Computed values

At the GGA-PBEsol level, the (100) surface of MgZrRh [P4/nmm] (6.5 Å film) shows a work function of 3.4 eV.
At the r²SCAN level, a (110)-oriented surface of scandium aluminum oxide (Sc3AlO) [Pm-3m] (a half-occupied layer of Sc termination above ScAlO) shows a work function of 2.8 eV.
According to r²SCAN, a (101)-oriented surface of MgHf2Zn3 intermetallic [P4/mmm] (Zn (out of MgZn) termination above HfZn) has a work function of 4.2 eV.
At the r²SCAN level, the (10-11) surface of BaPt5 [P6/mmm] (ending in Pt over BaPt2) shows a work function of 4.0 eV.
According to r²SCAN, a (110)-oriented surface of perovskite-type Rh3CeB (a half-occupied layer of Rh termination above CeRhB) has a work function of 3.6 eV.
According to r²SCAN, a (001)-oriented surface of uranium nickel carbide (U2NiC3) [Pnma] has a work function of 2.4 eV.
According to r²SCAN, a (001)-oriented surface of strontium phosphide (SrP7) [P2_1/c] (P termination above P, P, P, P and P) has a work function of 4.4 eV.
At the r²SCAN level, a (110)-oriented surface of yttrium cadmium germanide (Y2CdGe2) [P4/mbm] (a half-occupied layer of Cd termination above Y) shows a work function of 3.7 eV.
In the lab, Fe (bcc, Im-3m) shows a work function of 4.7 eV (photoelectric). According to LDA, a (0001)-oriented surface of Fe [R-3m] (13.5 Å film) has a work function of 5.5 eV.
At the HSE level, a (110)-oriented surface of MnCo3Ga4 intermetallic [P4/mmm] (5.9 Å film) (remark: doubtful) shows a work function of 4.2 eV.
At the HSE03 level, a (100)-oriented surface of strontium ruthenium rhodium phosphide (SrRuRhP2) [I-4m2] (3.9 Å film) shows a work function of 4.5 eV.
According to LDA, the (001) surface of ScPdIn2 [Cmcm] (7.3 Å film) (remark: doubtful: the differences between the cells may be largely numerical noise or rounding) has a work function of 4.0 eV.
At the r²SCAN level, a (20-3)-oriented surface of lanthanum iridium oxide (La4IrO7) [C2/m] shows a work function of 3.6 eV.
According to r²SCAN, the (101) surface of Pd5AgP [P4/mmm] (ending in Pd over Pd and Pd) has a work function of 4.6 eV.
According to r²SCAN, a (11-1)-oriented surface of Ca2Pd2Sn intermetallic [C2/c] has a work function of 3.3 eV.
At the r²SCAN level, a (010)-oriented surface of LaAg4Ga2 intermetallic [Cmmm] shows a work function of 3.8 eV.
At the r²SCAN level, a (211)-oriented surface of CsCl-type AlIr shows a work function of 4.9 eV.
At the r²SCAN level, a (100)-oriented surface of iron cobalt boride (Fe3CoB4) [Pm] (a half-occupied layer of CoB termination above FeB) shows a work function of 5.0 eV.
At the r2SCAN+SOC level, a (10-10)-oriented surface of Ti3Ir2Zn3 intermetallic [P-62m] (18.1 Å film) shows a work function of 4.1 eV.
According to r²SCAN, a (100)-oriented surface of yttrium hafnium nitride (Y2Hf2N3) [C2/m] (Hf termination above 2 N) has a work function of 4.0 eV.
According to GGA-PBEsol, the (10-11) surface of Co4Pd [R-3m] (4.4 Å film) has a work function of 4.7 eV.
At the r²SCAN level, the (013) surface of Lu2Co2Al [Immm] shows a work function of 3.6 eV.
At the r²SCAN level, a (100)-oriented surface of La2Au3Ga4Al intermetallic [P-4m2] (LaAu2Ga2 termination above LaAuGa2Al) shows a work function of 4.0 eV.
At the r2SCAN+rVV10 level, a (10-13)-oriented surface of barium beryllium silicide (BaBeSi) [P6_3/mmc] shows a work function of 2.5 eV.